DFT results

With DFT-HSE06, we obtain for C<sub>8</sub>H<sub>12</sub>Br<sub>4</sub>CuN<sub>6</sub> in P2<sub>1</sub>/c a maximum magnitude of the atomic-sphere moment μ(Cu) of 0.58 Bohr magnetons.
With DFT-HSE06, we obtain for Br<sub>5</sub>CsIn<sub>2</sub>Mn in I4/mcm a maximum magnitude of the atomic-sphere moment μ(Mn) of 4.41 Bohr magnetons.
With DFT-HSE06, we obtain for F<sub>6</sub>IrLiNi in P4<sub>2</sub>nm a maximum magnitude of the atomic-sphere moment μ(Ni) of 1.76 Bohr magnetons.
With DFT-HSE06, we obtain for Ba<sub>2</sub>KO<sub>12</sub>Os<sub>3</sub> in R-3m a maximum magnitude of the atomic-sphere moment μ(Os) of 0.13 Bohr magnetons.
Calculations on Ba<sub>3</sub>FeNaO<sub>6</sub> in R-3c with DFT-HSE06 yield a maximum magnitude of the atomic-sphere moment μ(Fe) of 2.87 Bohr magnetons.